Calculated properties

## In1 Sn1 Te2 (R$\bar{3}$m, No. 166)
G0W0@r²SCAN results
G0W0 band narrowing at the Fermi level (r2SCAN starting point): -2 %
r2SCAN+G0W0 occupied QP bandwidth: 6.20 eV
G0W0 quasiparticle weight at the Fermi level (r2SCAN starting point): 0.742